Computed values

Compound, Symmetry, Functional, Result
BaCaH4, "Pmn2_1, no. 31", SevenNet-l3i5 (machine-learned potential), unit-cell volume 181.4 Å³; number of formula units Z 2
Br2Cs2I2Pb, "I4/mmm, no. 139", r²SCAN+rVV10, cell volume V 651.8 Å³; number of formula units Z 2; volume per atom 46.56 Å³
CoFeNi2, "R-3m, no. 166", AM05, "unit cell volume (hexagonal axes, 12 atoms) 126.4 Å³; volume per atom 10.53 Å³"
zinc-blende SeZn, -, TPSS, volume of the unit cell 183.7 Å³; number of formula units Z 4; volume per atom 22.96 Å³
Al2BP3, Imm2, MACE-MPA-0 (machine-learned potential), unit-cell volume 211.5 Å³; number of atoms in the cell 12
Ba2MgN3Sm, "Cm, no. 8", r²SCAN, cell volume V (Z = 2) 282.9 Å³
CuMgSb2Sr, "P3m1, no. 156", GGA-PBEsol, cell volume 134.2 Å³; number of formula units Z 1
LaO4Y, "P2_1/m, no. 11", r²SCAN+rVV10, unit cell volume 167.4 Å³; number of formula units Z 2
Au4GeSb3, "Pm-3m, no. 221", GGA-PBEsol, cell volume V (8 atoms) 174.7 Å³
rock-salt TeY, -, GGA-PBEsol, unit cell volume (8 atoms) 224.9 Å³
InPd3Zn2, "P4/mmm, no. 123", r²SCAN, cell volume V 90.98 Å³; number of atoms in the cell 6
Br4C, "Cmc2_1, no. 36", optB88-vdW, volume of the unit cell (Z = 4) 540.9 Å³
NiCr2SnO6, R3, GGA-PBEsol, volume of the unit cell (hexagonal axes) 306.1 Å³; number of atoms in the cell 30
K3La2USe6, C2/m, r²SCAN+rVV10, unit cell volume 753.8 Å³; number of formula units Z 2
Cl4F6PSb, "P4/n, no. 85", r²SCAN+rVV10, unit cell volume (24 atoms) 455.3 Å³
Hg4Pt4Zr, "I4/mmm, no. 139", GGA-PBEsol, volume of the unit cell (Z = 2) 320.2 Å³
AuGaS2, I-42m, r²SCAN, conventional cell volume (16 atoms) 382.3 Å³
CdPbSTe, "I-4m2, no. 119", HSE, conventional cell volume (Z = 4) 443.9 Å³
Mg2O6ScTa, "R3, no. 146", GGA-PBEsol, "conventional cell volume (hexagonal axes, 30 atoms) 328.3 Å³"
Al2Mg3N4, "C2/c, no. 15", r²SCAN, unit cell volume (36 atoms) 388.4 Å³; volume per atom 10.79 Å³
Ag2CSr2Te, "P-6m2, no. 187", GGA-PBEsol, unit cell volume 143.4 Å³; number of formula units Z 1
AlBaP3Th, "Pnma, no. 62", r²SCANh, cell volume 594.2 Å³; number of formula units Z 4; volume per atom 24.76 Å³
TiNiSb, F-43m, r²SCAN, unit-cell volume 206.5 Å³; number of atoms in the cell 12
GaGePt6, "I-42m, no. 121", HSE, unit-cell volume (16 atoms) 239.9 Å³; volume per atom 15.00 Å³